DFT results

Within PBEsol, RuZn2Si in P63/mmc (remark: without LO-TO splitting) is found to have a top zone-centre optical mode of 433 cm⁻¹. Within HSE06, Nb7Au in P4/mmm (remark: without LO-TO splitting) is found to have a top zone-centre optical mode of 248 cm⁻¹. Within r²SCAN+U, Mn3Cr2Ge3O12 garnet (remark: without LO-TO splitting) is found to have a top zone-centre optical mode of 845 cm⁻¹.